Simulation summary

monoclinic Ti2O2N in C2/m, wavelength: 555, thickness: 200
functional: PBEsol
a* (+ red, − green): 2
colour coordinate b*: 1
CIE 1976 a,b chroma: 2
solar absorptance of a flat surface: 63 %
visible light transmission (VLT) at 200 nm film thickness: 2 %
hyperbolic bandwidth: 0.20 eV